Computed values

Crystal & Space group & System & Method & Remark & Result \\
\hline
Mo3 Nb4 Re1 & Pmmm, no. 47 & - & r2SCAN & - & perceptual lightness L* 78; CIELAB a* 2; CIELAB b* (+ yellow, − blue) -1; chroma in the CIE L*a*b* colour space 2 \\
F6 K1 Nb1 Rb1 & P$\bar{3}$1c, no. 163 & - & r2SCAN & - & E above hull 39 meV atom⁻¹; E$_{coh}$ 4.71 eV/atom; crystallographic density D$_x$ 3.13 g/cm^3 \\
D023 Cu$_3$Zn & I4/mmm, no. 139 & - & r2SCAN & - & volume-specific absorption cross-section σ$_{abs}$/V of a small sphere in H₂O (400–700 nm) 29 μm²/μm³; volume-specific absorption cross-section σ$_{abs}$/V of a small sphere in H₂O (700–1350 nm) 0.62 μm²/μm³ \\
PdAu5Zn4 & P4/mmm & - & r2SCAN & - & imaginary part of the dielectric constant due to interband transitions at 0.5 eV 60; imaginary part of the dielectric constant due to interband transitions at 0.75 eV 43; imaginary part of the dielectric constant due to interband transitions at 1 eV 24; imaginary part of the dielectric constant due to interband transitions at 1.25 eV 18; imaginary part of the dielectric constant due to interband transitions at 1.5 eV 15; imaginary part of the dielectric constant due to interband transitions at 2 eV 10 \\
Al1 Co2 Ge1 & P4/mmm, no. 123 & - & r2SCAN & - & ΔE$_f$ -0.28 eV/atom \\
Ag1 O4 Sr1 V1 & P2$_1$/m, no. 11 & - & r2SCAN & - & average net Bader charge per Ag atom 0.68 e; average net Bader charge per Sr atom 1.66 e; average net Bader charge per V atom 2.22 e; average net Bader charge per O atom -1.14 e \\
Ag2 Pb1 Se2 & P$\bar{3}$m1, no. 164 & - & QSGW with the vertex & - & E$_g$ (QSGW with vertex corrections) 1.23 eV; vertex-corrected QSGW direct band gap 1.35 eV \\
Fe2 Ga1 Mn1 & Immm, no. 71 & - & r2SCAN + spin-orbit coupling & - & spin magnetisation 1.92 T \\
Fe7 Ni1 & Pmmm, no. 47 & ε$_{biax}$ = +2% in the (100) plane, all other strains zero & PBEsol & doubtful & energy relative to the unstrained structure 9.047 meV atom⁻¹ \\
O3 Rb2 Te1 & P321, no. 150 & -0.75% biaxial strain parallel to (0001) & HISS & - & softest optical mode frequency at q = 0 (negative if unstable) 58.14 cm-1 \\
As2 Ge1 Hf3 Ru3 & P$\bar{6}$2m, no. 189 & - & r2SCAN & - & mean atomic volume 16.1 Å^3/atom \\
wurtzite MgO & P6$_3$mc, no. 186 & T = 600 K & r2SCAN & - & phonon thermal conductivity (κ$_{ph}$) 50 W/m·K; isotopically pure κ$_{ph}$ 52 W/m·K; κ$_{ph}$ with boundary scattering for 100 nm grains 36 W/m·K; lattice thermal diffusivity 16 mm²/s; C$_V$ per unit volume 3.22 MJ/(m³ K); anharmonic linewidth/frequency (heat-capacity-weighted, %) 1.2 \\